First-principles data

Ca₂Rh₂In₃ (space group C2/m) / DFT-r2SCAN / R(450 nm): 48 % / R(550 nm): 50 % / R(633 nm): 53 % / R(650 nm): 54 %
LaRhPtP (space group P4/nmm) / DFT-r2SCAN / R(450 nm): 40 % / R(550 nm): 38 % / R(633 nm): 39 % / R(650 nm): 40 %
Zr₂NiGe₂ (space group C2/m) / DFT-r2SCAN / R(450 nm): 45 % / R(550 nm): 48 % / R(633 nm): 52 % / R(650 nm): 52 %
TiVMoIr (space group F4̄3m) / DFT-r2SCAN / R(450 nm): 64 % / R(550 nm): 60 % / R(633 nm): 63 % / R(650 nm): 65 %
BaMg₂Tl₂ (space group I4/mmm) / DFT-r2SCAN / R(450 nm): 47 % / R(550 nm): 58 % / R(633 nm): 63 % / R(650 nm): 63 %
MgAuZn (space group I4mm) / DFT-r2SCAN / R(450 nm): 64 % / R(550 nm): 61 % / R(633 nm): 62 % / R(650 nm): 63 %
SrLa₂Ge₆ (space group P6/mmm) / DFT-r2SCAN / R(450 nm): 54 % / R(550 nm): 57 % / R(633 nm): 58 % / R(650 nm): 59 %
Ba₂PtAuN (space group P4/mmm) / r²SCAN+rVV10 / R(450 nm): 29 % / R(550 nm): 35 % / R(633 nm): 42 % / R(650 nm): 43 %
Pd₂Pt₅Al (space group Pbam) / DFT-r2SCAN / R(450 nm): 65 % / R(550 nm): 70 % / R(633 nm): 72 % / R(650 nm): 72 %
molybdenum(IV) telluride (space group C2/m) / r²SCAN+rVV10 / R(450 nm): 44 % / R(550 nm): 43 % / R(633 nm): 40 % / R(650 nm): 40 %
NiAuO₂ (space group P6₃/mmc) / r²SCAN+U / R(450 nm): 21 % / R(550 nm): 15 % / R(633 nm): 22 % / R(650 nm): 23 %
Cu6AuSn (space group P-6m2) / DFT-r2SCAN / R(450 nm): 56 % / R(550 nm): 67 % / R(633 nm): 80 % / R(650 nm): 82 %
V₄Ru₅Ga (space group P4/mmm) / DFT-r2SCAN / R(450 nm): 63 % / R(550 nm): 61 % / R(633 nm): 59 % / R(650 nm): 59 %
Sr2Ag3In4Ga (space group P-4m2) / DFT-r2SCAN / R(450 nm): 51 % / R(550 nm): 62 % / R(633 nm): 67 % / R(650 nm): 68 %
Hf₃V₈W (space group P3m1) / DFT-r2SCAN / R(450 nm): 62 % / R(550 nm): 62 % / R(633 nm): 63 % / R(650 nm): 63 %
Ag3Zn2 (space group Fdd2) / DFT-r2SCAN / R(450 nm): 72 % / R(550 nm): 75 % / R(633 nm): 72 % / R(650 nm): 72 %
Nb₅Si₂As (space group I4/mcm) / DFT-r2SCAN / R(450 nm): 47 % / R(550 nm): 51 % / R(633 nm): 52 % / R(650 nm): 53 %
Ba2MgGa7 (space group P-4m2) / DFT-r2SCAN / R(450 nm): 60 % / R(550 nm): 57 % / R(633 nm): 59 % / R(650 nm): 58 %
CaAg2Al (space group R-3m) / DFT-r2SCAN / R(450 nm): 52 % / R(550 nm): 62 % / R(633 nm): 72 % / R(650 nm): 74 %
SrMg3Zn3 (space group P63/m) / DFT-r2SCAN / R(450 nm): 74 % / R(550 nm): 75 % / R(633 nm): 76 % / R(650 nm): 75 %
Y₂Pd₄ZnAl₃ (space group P4̄m2) / DFT-r2SCAN / R(450 nm): 47 % / R(550 nm): 64 % / R(633 nm): 72 % / R(650 nm): 73 %
Ni2PdTe6 (space group P-31m) / r²SCAN+rVV10 / R(450 nm): 63 % / R(550 nm): 71 % / R(633 nm): 70 % / R(650 nm): 70 %
NiPd (space group Cmcm) / DFT-r2SCAN / R(450 nm): 64 % / R(550 nm): 67 % / R(633 nm): 68 % / R(650 nm): 68 %
MgZnGa (space group P6̄m2) / DFT-r2SCAN / R(450 nm): 64 % / R(550 nm): 83 % / R(633 nm): 79 % / R(650 nm): 78 %